Zn3AuPd2 (P4/mmm, No. 123) by r²SCAN (remark: metallic, and in good metals electrons carry most of the heat) => Pugh's ductility index (B/G) 4.39, longitudinal sound velocity 4.12 km/s, S-wave velocity VS 1.72 km/s, mean sound velocity vm 1.95 km/s, ΘD 238 K, lower limit of lattice thermal conductivity 0.71 W/m-K
V3Ta3Sb2 (R32, No. 155) by r²SCAN (remark: metallic, and in good metals electrons carry most of the heat) => Pugh's ductility index (B/G) 2.16, longitudinal sound velocity 5.12 km/s, S-wave velocity VS 2.74 km/s, mean sound velocity vm 3.06 km/s, ΘD 357 K, lower limit of lattice thermal conductivity 0.91 W/m-K
SnY6Sb2Te3 (C2/m, No. 12) by r²SCAN+rVV10 (remark: metallic, and in good metals electrons carry most of the heat) => Pugh's ductility index (B/G) 1.64, longitudinal sound velocity 4.39 km/s, S-wave velocity VS 2.55 km/s, mean sound velocity vm 2.83 km/s, ΘD 272 K, lower limit of lattice thermal conductivity 0.55 W/m-K
WNiZn2O6 (P2_1/c, No. 14) by r²SCAN+U => Pugh's ductility index (B/G) 2.28, longitudinal sound velocity 6.16 km/s, S-wave velocity VS 3.24 km/s, mean sound velocity vm 3.62 km/s, ΘD 497 K, lower limit of lattice thermal conductivity 1.5 W/m-K
NbMgSc2 (Cmmm, No. 65) by r²SCAN (remark: metallic, and in good metals electrons carry most of the heat) => Pugh's ductility index (B/G) 2.39, longitudinal sound velocity 5.07 km/s, S-wave velocity VS 2.63 km/s, mean sound velocity vm 2.95 km/s, ΘD 313 K, lower limit of lattice thermal conductivity 0.73 W/m-K
AlW4Se8 (F-43m) by r²SCAN => Pugh's ductility index (B/G) 1.72, longitudinal sound velocity 4.33 km/s, S-wave velocity VS 2.48 km/s, mean sound velocity vm 2.75 km/s, ΘD 299 K, lower limit of lattice thermal conductivity 0.69 W/m-K
Zr6NiSb2 (P-62m) by r²SCAN (remark: metallic, and in good metals electrons carry most of the heat) => Pugh's ductility index (B/G) 1.81, longitudinal sound velocity 5.36 km/s, S-wave velocity VS 3.02 km/s, mean sound velocity vm 3.36 km/s, ΘD 361 K, lower limit of lattice thermal conductivity 0.82 W/m-K
Zn2Cu8Mn (P-1, No. 2) by r²SCAN (remark: metallic, and in good metals electrons carry most of the heat) => Pugh's ductility index (B/G) 2.74, longitudinal sound velocity 4.94 km/s, S-wave velocity VS 2.45 km/s, mean sound velocity vm 2.75 km/s, ΘD 357 K, lower limit of lattice thermal conductivity 1.0 W/m-K
ZrBr3 (P6_3/mcm, No. 193) by r²SCAN+rVV10 => Pugh's ductility index (B/G) 1.48, longitudinal sound velocity 2.64 km/s, S-wave velocity VS 1.58 km/s, mean sound velocity vm 1.75 km/s, ΘD 166 K, lower limit of lattice thermal conductivity 0.33 W/m-K
HfBaSb2 (R-3m, No. 166) by r²SCAN+rVV10 (remark: metallic, and in good metals electrons carry most of the heat) => Pugh's ductility index (B/G) 1.82, longitudinal sound velocity 3.64 km/s, S-wave velocity VS 2.05 km/s, mean sound velocity vm 2.28 km/s, ΘD 215 K, lower limit of lattice thermal conductivity 0.43 W/m-K
Ti3Ni2Au3 (P-62m) by r²SCAN (remark: metallic, and in good metals electrons carry most of the heat) => Pugh's ductility index (B/G) 2.71, longitudinal sound velocity 4.62 km/s, S-wave velocity VS 2.30 km/s, mean sound velocity vm 2.58 km/s, ΘD 310 K, lower limit of lattice thermal conductivity 0.84 W/m-K
AuLaSb2 (I4/mmm, No. 139) by r²SCAN+rVV10 (remark: metallic, and in good metals electrons carry most of the heat) => Pugh's ductility index (B/G) 2.06, longitudinal sound velocity 3.65 km/s, S-wave velocity VS 1.98 km/s, mean sound velocity vm 2.21 km/s, ΘD 222 K, lower limit of lattice thermal conductivity 0.48 W/m-K
GaMo2Ti3 (P4/mmm, No. 123) by r²SCAN (remark: metallic, and in good metals electrons carry most of the heat) => Pugh's ductility index (B/G) 4.11, longitudinal sound velocity 5.41 km/s, S-wave velocity VS 2.32 km/s, mean sound velocity vm 2.62 km/s, ΘD 311 K, lower limit of lattice thermal conductivity 0.89 W/m-K
In4Ni2Tb5 (Pbam, No. 55) by r²SCAN (remark: metallic, and in good metals electrons carry most of the heat) => Pugh's ductility index (B/G) 1.87, longitudinal sound velocity 3.72 km/s, S-wave velocity VS 2.08 km/s, mean sound velocity vm 2.32 km/s, ΘD 241 K, lower limit of lattice thermal conductivity 0.54 W/m-K
CdBaP2O7 (P-1, No. 2) by r²SCAN => Pugh's ductility index (B/G) 2.49, longitudinal sound velocity 4.89 km/s, S-wave velocity VS 2.50 km/s, mean sound velocity vm 2.80 km/s, ΘD 350 K, lower limit of lattice thermal conductivity 0.97 W/m-K
Rh5VNb4 (P4/mmm, No. 123) by r²SCAN (remark: metallic, and in good metals electrons carry most of the heat) => Pugh's ductility index (B/G) 2.70, longitudinal sound velocity 5.89 km/s, S-wave velocity VS 2.93 km/s, mean sound velocity vm 3.29 km/s, ΘD 395 K, lower limit of lattice thermal conductivity 1.1 W/m-K